First-principles data

| Crystal | Space group | Functional | C_V at 50 K [J/(mol K)] | C_V at 100 K [J/(mol K)] | C_V at 200 K [J/(mol K)] | C_V at 298 K [J/(mol K)] | C_V at 600 K [J/(mol K)] | C_V at 1000 K [J/(mol K)] |
|---|---|---|---|---|---|---|---|---|
| MgSr3Ge2O8 | C2/c, No. 15 | DFT (r2SCAN) | 57 | 139 | 230 | 274 | 325 | 340 |